{"formula": "Zr2Ni5Ir", "sg": "Pbam", "xc": "r2SCAN", "colour CIELAB (L*)": 83, "colour CIELAB (a*)": 1, "colour CIELAB (b*)": 0.00, "colour CIELAB (C*)": 1}
{"formula": "AsPd12Sn3", "sg": "P4/mmm, tetragonal", "xc": "r2SCAN", "colour CIELAB (L*)": 85, "colour CIELAB (a*)": -1, "colour CIELAB (b*)": 1, "colour CIELAB (C*)": 2}
{"formula": "AuNSr3", "sg": "Pm-3m, cubic", "xc": "r²SCAN+rVV10", "colour CIELAB (L*)": 51, "colour CIELAB (a*)": 7, "colour CIELAB (b*)": -4, "colour CIELAB (C*)": 8}
{"formula": "Ba3O6Zr2", "sg": "I4/mmm, tetragonal", "xc": "r2SCAN", "colour CIELAB (L*)": 41, "colour CIELAB (a*)": -5, "colour CIELAB (b*)": -2, "colour CIELAB (C*)": 6}
{"formula": "Hf2AuAl", "sg": "P4/mmm", "xc": "r2SCAN", "colour CIELAB (L*)": 78, "colour CIELAB (a*)": 0.00, "colour CIELAB (b*)": 4, "colour CIELAB (C*)": 4}
{"formula": "La2PdPt4Si3", "sg": "P-4m2", "xc": "r2SCAN", "colour CIELAB (L*)": 75, "colour CIELAB (a*)": -1, "colour CIELAB (b*)": 4, "colour CIELAB (C*)": 4}
{"formula": "Au4Bi4Sr3", "sg": "Immm, orthorhombic", "xc": "r²SCAN+rVV10", "colour CIELAB (L*)": 73, "colour CIELAB (a*)": 0.00, "colour CIELAB (b*)": -1, "colour CIELAB (C*)": 1}
{"formula": "GeTe", "sg": "R-3m, rhombohedral", "xc": "r²SCAN+rVV10", "colour CIELAB (L*)": 77, "colour CIELAB (a*)": -3, "colour CIELAB (b*)": -3, "colour CIELAB (C*)": 5}
{"formula": "Ca2Cu2Sr", "sg": "P4/mbm, tetragonal", "xc": "r2SCAN", "colour CIELAB (L*)": 83, "colour CIELAB (a*)": 1, "colour CIELAB (b*)": 7, "colour CIELAB (C*)": 8}
{"formula": "GeLaPPd2", "sg": "I4mm, tetragonal", "xc": "r2SCAN", "colour CIELAB (L*)": 74, "colour CIELAB (a*)": -3, "colour CIELAB (b*)": 4, "colour CIELAB (C*)": 5}
{"formula": "IrRu3Y2", "sg": "P63/mmc, hexagonal", "xc": "r2SCAN", "colour CIELAB (L*)": 84, "colour CIELAB (a*)": 0.00, "colour CIELAB (b*)": 3, "colour CIELAB (C*)": 3}
{"formula": "MgAgZn", "sg": "Imma", "xc": "r2SCAN", "colour CIELAB (L*)": 88, "colour CIELAB (a*)": 3, "colour CIELAB (b*)": 2, "colour CIELAB (C*)": 3}